We ran r2SCAN, harmonic, at constant volume on zinc beryllium nitride (ZnBe5N4) (space group P3m1) and found that its harmonic heat capacity at 298 K by r2SCAN is 143 J/(mol K).
We ran r2SCAN, harmonic on rubidium copper carbide (Rb3CuC4) (space group R-3m) and found that its ratio of the lowest phonon gap's upper edge to its lower (1 if there is no gap) by r2SCAN is 1.26, its zero-point energy by r2SCAN is 59.3 meV per atom and its vibrational entropy at 298 K by r2SCAN is 288.8 J/(mol K).
When Pd2HgIn intermetallic (space group P4/mmm) is calculated with PBEsol, harmonic, the ratio of the lowest phonon gap's upper edge to its lower (1 if there is no gap) by PBEsol is 1, the zero-point energy by PBEsol is 19.4 meV per atom, the vibrational entropy at 298 K by PBEsol is 180.0 J/(mol K) and the harmonic heat capacity at 298 K by PBEsol is 97.2 J/(mol K).
We ran PBEsol, quasi-harmonic to first order, at constant pressure on Al4CO4 (space group Cc) and found that its heat capacity at constant pressure at 300 K by PBEsol is 146.7 J/(mol K).
When rock-salt SeSr is calculated with DFT (PBE), the mean linear thermal expansion coefficient at 300 K is 15.62 10⁻⁶/K, the mean Grüneisen parameter at 300 K is 1.494, the heat capacity at constant pressure at 300 K is 49.64 J/(mol K) and the entropy at 298.15 K is 83.44 J/(mol K).
We ran DFT (PBEsol) on AsIn4N3 (space group P-43m) and found that its mean linear thermal expansion coefficient at 300 K is 5.089 10⁻⁶/K, its mean Grüneisen parameter at 300 K is 0.818, its heat capacity at constant pressure at 300 K is 170.96 J/(mol K) and its entropy at 298.15 K is 222.72 J/(mol K).
When Ge5C3 (space group P-43m) is calculated with PET-OMAD-S (machine-learned potential), the mean linear thermal expansion coefficient at 300 K is 5.351 10⁻⁶/K, the mean Grüneisen parameter at 300 K is 0.957, the heat capacity at constant pressure at 300 K is 153.76 J/(mol K) and the entropy at 298.15 K is 156.40 J/(mol K).
We ran DFT (PBEsol) on zinc-blende GaSb (space group F-43m) and found that its mean linear thermal expansion coefficient at 300 K is 6.481 10⁻⁶/K, its mean Grüneisen parameter at 300 K is 0.730, its heat capacity at constant pressure at 300 K is 47.80 J/(mol K) and its entropy at 298.15 K is 77.34 J/(mol K). In experiments on it, the linear thermal expansion coefficient is 6.7 10⁻⁶/K (zincblende), the Grüneisen parameter is 0.75 (high-temperature value, thermal expansion), the heat capacity is 11.6 cal/(mol K) (298 K, calorimetry) and the standard entropy is 76.1 J/(mol K) (298 K).
We ran PBEsol, harmonic on KGa2 (space group Imma) and found that its ratio of the lowest phonon gap's upper edge to its lower (1 if there is no gap) by PBEsol is 1, its zero-point energy by PBEsol is 21.3 meV per atom and its vibrational entropy at 298 K by PBEsol is 126.0 J/(mol K).
When NiAl3 intermetallic (space group P-6m2) is calculated with DFT (PBEsol), the entropy at 298.15 K is 107.00 J/(mol K). When NiAl3 (orthorhombic, Pnma) is measured, the standard entropy is 110.7 J/(mol K) (298 K).
When ZrTi2B6 (space group R-3m) is calculated with PET-OMAD-S (machine-learned potential), the mean linear thermal expansion coefficient at 300 K is 3.970 10⁻⁶/K, the mean Grüneisen parameter at 300 K is 0.949, the heat capacity at constant pressure at 300 K is 139.32 J/(mol K) and the entropy at 298.15 K is 95.76 J/(mol K).
When 3C-CSi (space group F-43m) is calculated with DFT (PBE), the mean linear thermal expansion coefficient at 300 K is 2.511 10⁻⁶/K, the mean Grüneisen parameter at 300 K is 0.735, the heat capacity at constant pressure at 300 K is 27.58 J/(mol K) and the entropy at 298.15 K is 17.262 J/(mol K). As measured, it has a linear thermal expansion coefficient of 4.2 10⁻⁶/K (3C), a heat capacity of 27.6 J/(mol K) (β, 298 K, whisker) and a standard entropy of 16.61 J/(mol K) (β, cubic, 298 K). As measured, CSi (phase not stated) has a Grüneisen parameter of 0.76 (high-temperature value, thermal expansion).